Calculated properties

Crystal; Symmetry; Theory; Lattice parameter along the a axis [Å]; Cell parameter along the b axis [Å]; c lattice constant [Å]; Crystal density [g cm⁻³]; ⟨dNN⟩ [Å]; Mean Ir–neighbor distance (9 nearest neighbors) [Å]
LaIrIn2; Cmcm, orthorhombic; r²SCAN; 4.444; 10.28; 8.189; 9.955; 2.840; 2.914